Simulation summary

Q: What does r²SCAN with HSE06 band edges give for Zn incorporated on the Ga sublattice in wurtzite gallium nitride (remark: further charges may be stable)?
A: The (−1/0) defect level above the top of the valence band is 0.56 eV and the (−1/0) defect level below the bottom of the conduction band is 2.63 eV.
In the lab, GaN (P63mc) shows a defect level above the valence band of 1.02 eV (for Zn, acceptor, one of several Zn levels) and a defect level above the valence band of 1.72 eV (for Zn, acceptor, one of four Zn-related levels).

Task: estimate the r²SCAN+rVV10 with HSE06 band edges result for a vacant Sn site in K₃Na₂SnP₃ in Cmce (remark: further charges may be stable).
Answer: (+1/+2) defect level above the top of the valence band 0.52 eV, (+1/+2) defect level below the bottom of the conduction band 1.30 eV, (0/+1) defect level above the top of the valence band 0.86 eV and (0/+1) defect level below the bottom of the conduction band 0.97 eV

Task: estimate the r2SCAN meta-GGA result for the complex formed by S incorporated on the C sublattice and a vacant Si site in 4H-silicon carbide (remark: S_C–v_Si can rearrange into a lower defect).
Answer: (0/+1) defect level above the top of the valence band 0.92 eV, (−1/0) defect level above the top of the valence band 1.49 eV and (−2/−1) defect level above the top of the valence band 1.91 eV

Q: What does HSE06 hybrid DFT give for Dy incorporated on the Cu sublattice in CuNb₁₃O₃₃ in C2/m (remark: further charges may be stable; By its imaginary polar vibration the perfect crystal would distort at 0 K, and these numbers are for the undistorted form; 4f levels left out)?
A: The (+1/+2) defect level above the top of the valence band is 1.97 eV, the (+1/+2) defect level below the bottom of the conduction band is 0.00 eV, the (0/+1) defect level above the top of the valence band is 1.97 eV and the (0/+1) defect level below the bottom of the conduction band is 0.00 eV.

Task: estimate the HSE06 hybrid DFT result for a vacant O site in ordered Hf₀.₅Ti₀.₅O₂ in I4₁/a (remark: further charges may be stable).
Answer: (+1/+2) defect level above the top of the valence band 3.49 eV, (+1/+2) defect level below the bottom of the conduction band 1.48 eV, (0/+1) defect level above the top of the valence band 4.08 eV and (0/+1) defect level below the bottom of the conduction band 0.88 eV

Task: estimate the r²SCAN with HSE06 band edges result for C incorporated on the O sublattice in ilmenite-type lithium niobate in R3̄.
Answer: (+3/+4) defect level above the top of the valence band 3.43 eV and (+3/+4) defect level below the bottom of the conduction band 2.07 eV

Task: estimate the r²SCAN with HSE06 band edges result for Sn incorporated on the Bi sublattice in SrBi₆O₄(PO₄)₄ in P1̄ (Wyck. 2i, x/a = 0.19, y/b = 0.7, z/c = 0.67) (remark: further charges may be stable).
Answer: (−1/+1) defect level above the top of the valence band 2.36 eV and (−1/+1) defect level below the bottom of the conduction band 2.57 eV

Task: estimate the HSE06 hybrid DFT result for Si incorporated on the Ga sublattice in Cu₂InGaO₄ in P3̄m1.
Answer: (0/+1) defect level above the top of the valence band 1.79 eV and (0/+1) defect level below the bottom of the conduction band 0.07 eV